First-principles data

| Compound | Symmetry | Method | Result |
|---|---|---|---|
| Cd2Zn2S3Se | P3m1 | DFT (PBE) | cell volume V 192.9 Å³; number of atoms in the cell 8; volume per atom 24.11 Å³ |
| magnesium hexafluorostannate (MgSnF6) | R-3 | r2SCAN+SOC | cell volume (hexagonal axes) 272.5 Å³; number of formula units Z 3 |
| CoSn(BO3)2 | R-3 | r2SCAN+U | cell volume V (hexagonal axes, 30 atoms) 289.5 Å³ |
| A15 V3Ni | - | DFT (r2SCAN) | cell volume V (8 atoms) 99.62 Å³ |
| Pt3Pd2Ga | C2/m | PET-MAD-S 1.6 (machine-learned potential) | unit cell volume 359.7 Å³; number of formula units Z 4 |
| Rb3Ca2UTe6 | C2/m | r2SCAN+rVV10 | volume of the conventional unit cell 904.6 Å³; number of atoms in the cell 24 |
| ScRu2P2 | I4/mmm | r2SCAN+SOC | unit cell volume (10 atoms) 146.8 Å³ |
| lead telluride (PbTe) | P63/mmc | hybrid DFT (HSE06) | conventional cell volume 140.6 Å³; number of atoms in the cell 4; volume per atom 35.15 Å³ |
| In4Te2SeS | I-4m2 | DFT (PBEsol) | unit cell volume (16 atoms) 421.6 Å³ |
| La2YScO6 | P3m1 | DFT (r2SCAN) | cell volume V (Z = 1) 144.2 Å³; volume per atom 14.43 Å³ |
| Y4Ag3Zn | P4/mmm | PET-OMat-S (machine-learned potential) | cell volume (Z = 1) 190.7 Å³; volume per atom 23.83 Å³ |
| Hf2Mn3Ir | R-3m | DFT (r2SCAN) | unit cell volume (hexagonal axes) 286.7 Å³; number of formula units Z 3; volume per atom 15.93 Å³ |
| Zn2N | Pnnm | DFT (LDA) | volume of the unit cell (Z = 2) 67.89 Å³ |
| In2Al2GaP4As | Imm2 | DFT (PBEsol) | volume of the unit cell 453.3 Å³; number of atoms in the cell 20 |
| La3PdPtGe2 | C2/c | hybrid DFT (HSE06) | conventional cell volume 713.2 Å³; number of formula units Z 4 |
| HfSSe | P3m1 | PET-OMAD-S+D3(BJ) (machine-learned potential) | volume of the conventional unit cell (3 atoms) 64.11 Å³ |